Computed values

PBEsol run on PdSi2As2 in P21/c finished: magnetic moment = 0.00 μB per formula unit
PBE run on strontium cobalt tungsten sulfide (Sr2CoWS6) in Fm-3m (remark: another spin order may be lower) finished: magnetic moment = 1.28 μB per formula unit
r2SCAN+rVV10 run on sodium yttrium sulfide (NaYS2) in R-3m finished: magnetic moment = 0.00 μB per formula unit
PBE run on BeCO3 in Pna21 finished: magnetic moment = 0.00 μB per formula unit
r2SCAN+rVV10 run on SrThAsP in I41md finished: magnetic moment = 0.00 μB per formula unit
AM05 run on W-Co compound WCo5 in P-62m finished: magnetic moment = 3.68 μB per formula unit
r²SCAN run on K4Cr3O6Cl7 in C2/m finished: magnetic moment = 3.0 μB per formula unit
LDA run on CuF2 in Cmce (remark: not the ground state) finished: magnetic moment = 0.59 μB per formula unit
r2SCAN+rVV10 run on K9Mg8Sb7O30 in Cm finished: magnetic moment = 0.00 μB per formula unit
r²SCAN run on zinc chloride (ZnCl2) in P-31m finished: magnetic moment = 0.00 μB per formula unit
r2SCAN+rVV10 run on Ta2TeSe3 in Pm (remark: the magnetic order is undecided) finished: magnetic moment = 0.00 μB per formula unit
PBEsol run on barium gadolinium oxide (BaGdO2) in R-3m (remark: other calculations of this phase find no net moment) finished: magnetic moment = 6.86 μB per formula unit
r2SCAN+rVV10 run on Sc7PbB12Bi in P3m1 finished: magnetic moment = 0.00 μB per formula unit
r²SCAN run on magnesium vanadium oxide (MgVO3) in Cm finished: magnetic moment = 0.00 μB per formula unit
rev-vdW-DF2 run on cobalt zinc gallium germanide (Co2ZnGa4Ge) in Pm finished: magnetic moment = 0.00 μB per formula unit
LDA+U run on lithium lanthanum iron oxide (LiLa2FeO6) in R-3 (remark: not the ground state) finished: magnetic moment = 3.0 μB per formula unit
PBE run on vanadium selenide (VSe) in P63/mmc (remark: not the ground state; doubtful) finished: magnetic moment = 2.22 μB per formula unit
PBE run on cobalt hafnium oxide (Co2Hf5O12) in C2/m finished: magnetic moment = 0.00 μB per formula unit
r2SCAN+rVV10 run on Au3SbSe4 in Pm-3m finished: magnetic moment = 0.00 μB per formula unit
r2SCAN+D4 run on SbAs3Te6 in Cm finished: magnetic moment = 0.00 μB per formula unit
r²SCAN run on Ti-Rh compound Ti7Rh9 in Cmm2 finished: magnetic moment = 0.00 μB per formula unit
r²SCAN run on H2B2P2O7 in C2 finished: magnetic moment = 0.00 μB per formula unit
r²SCAN run on Cu-Au compound Cu2Au5 in I4/mmm finished: magnetic moment = 0.00 μB per formula unit
r2SCAN+rVV10 run on LiAsTeO6 in P-421m finished: magnetic moment = 0.00 μB per formula unit
optB88-vdW run on manganese gold nitride (Mn3AuN) in P-4m2 finished: magnetic moment = 0.00 μB per formula unit
r²SCAN run on ruthenium silicide (Ru3Si) in P21/m finished: magnetic moment = 0.00 μB per formula unit
HSE06 run on hafnium silicide (HfSi) in F-43m finished: magnetic moment = 0.00 μB per formula unit
r²SCAN run on potassium rhodium oxide (K5RhO4) in Pmmn finished: magnetic moment = 0.00 μB per formula unit
r2SCAN+rVV10 run on AlRh2S4 in C2/m finished: magnetic moment = 0.00 μB per formula unit
r²SCAN run on Ca2InS2Cl3 in C2/m finished: magnetic moment = 0.00 μB per formula unit
r²SCAN run on Ta-Nb compound TaNb in Pm-3m finished: magnetic moment = 0.00 μB per formula unit
AM05 run on PdCo5 in P-6m2 (remark: another spin order may be lower) finished: magnetic moment = 8.47 μB per formula unit